Computed values

ordered Zr₀.₈Ti₀.₂N in I4/m | DFT (r2SCAN) | L* value 93 | a* -2 | yellowness (b*) 18 | CIELAB chroma C* 18
N₃TaW₂ in P4/mmm | optB86b-vdW (remark: without LO-TO splitting) | maximum zone-center phonon frequency (no LO-TO splitting) 648 1/cm